First-principles data

According to MACE-MPA-0 (machine-learned potential), tetragonal lutetium oxychloride (LuOCl) (P4/nmm) has a unit cell volume (Z = 2) of 95.04 Å³.